Simulation summary

r2SCAN predicts that a largely disordered La₃Hf gate electrode on ZrO₂, with 2 O/nm² at the interface (remark: a learned potential made the glass) has a work function of the parted electrode of 2.812 eV and a unrelaxed work of separation of 4.345 J/m².
r2SCAN gives a crystalline AlTa gate electrode on HfO₂, with 2 O/nm² at the interface (remark: a learned potential made the glass) a work function of the parted electrode of 4.365 eV and a unrelaxed work of separation of 2.928 J/m².
r2SCAN predicts that a crystalline WN gate electrode on HfSiO₄, with 7 O/nm² at the interface (remark: a learned potential made the glass) has a work function of the parted electrode of 6.120 eV.
r2SCAN predicts that a crystalline Ir₃Os gate electrode on ZrO₂ (remark: a learned potential made the glass) has a work function of the parted electrode of 5.534 eV and a unrelaxed work of separation of 1.639 J/m².
r2SCAN predicts that a Ba₃Ir gate electrode on Al₂O₃ (remark: a learned potential made the glass) has a work function of the parted electrode of 2.29 eV.
r2SCAN gives a HfY gate electrode on ZrO₂ (remark: a learned potential made the glass) a work function of the parted electrode of 3.159 eV and a unrelaxed work of separation of 4.395 J/m².
r2SCAN predicts that a largely disordered Tc₃Sr gate electrode on Al₂O₃, with 4.5 O/nm² at the interface (remark: a learned potential made the glass) has a work function of the parted electrode of 2.816 eV.
r2SCAN predicts that a crystalline AlCr gate electrode on HfO₂, with 2 O/nm² at the interface (remark: a learned potential made the glass) has a work function of the parted electrode of 4.535 eV and a unrelaxed work of separation of 2.930 J/m².
r2SCAN predicts that largely disordered Tc3Zr on amorphous Al2O3 with 7 O/nm² between them (remark: a learned potential made the glass) has a work function of the parted electrode of 4.568 eV.
r2SCAN predicts that Tc3Y on amorphous ZrO2 (remark: a learned potential made the glass) has a work function of the parted electrode of 3.18 eV and a unrelaxed work of separation of 3.71 J/m².
r2SCAN gives largely disordered AlY on amorphous Al2O3 with 7 O/nm² between them (remark: a learned potential made the glass) a work function of the parted electrode of 3.123 eV.
r2SCAN predicts that a PtTi gate electrode on HfO₂ (remark: a learned potential made the glass) has a work function of the parted electrode of 3.556 eV and a unrelaxed work of separation of 3.464 J/m².
r2SCAN predicts that a Mo₃Au gate electrode on Al₂O₃ (remark: a learned potential made the glass) has a work function of the parted electrode of 4.344 eV and a unrelaxed work of separation of 1.457 J/m².
r2SCAN predicts that a largely disordered Al₃Ir gate electrode on Al₂O₃, with 2 O/nm² at the interface (remark: a learned potential made the glass) has a work function of the parted electrode of 4.279 eV and a unrelaxed work of separation of 2.695 J/m².
r2SCAN gives a Re gate electrode on Al₂O₃ (remark: a learned potential made the glass) a work function of the parted electrode of 4.48 eV and a unrelaxed work of separation of 2.31 J/m².
r2SCAN predicts that Ga3Mo on amorphous HfSiO4 (remark: a learned potential made the glass) has a work function of the parted electrode of 4.334 eV and a unrelaxed work of separation of 0.463 J/m².
r2SCAN predicts that Sn3Cr on amorphous Al2O3 (remark: a learned potential made the glass) has a work function of the parted electrode of 4.227 eV and a unrelaxed work of separation of 0.431 J/m².
r2SCAN gives a Pt₃Ti gate electrode on Al₂O₃ (remark: a learned potential made the glass) a work function of the parted electrode of 4.55 eV and a unrelaxed work of separation of 1.81 J/m².
r2SCAN gives a crystalline Zr₃TiN₄ gate electrode on ZrO₂ (remark: a learned potential made the glass) a work function of the parted electrode of 2.401 eV and a unrelaxed work of separation of 2.497 J/m².
r2SCAN gives a MgZr gate electrode on ZrO₂ (remark: a learned potential made the glass) a work function of the parted electrode of 3.485 eV and a unrelaxed work of separation of 2.634 J/m².
r2SCAN gives a crystalline W₃TiN₄ gate electrode on ZrO₂, with 7 O/nm² at the interface (remark: a learned potential made the glass) a work function of the parted electrode of 6.663 eV.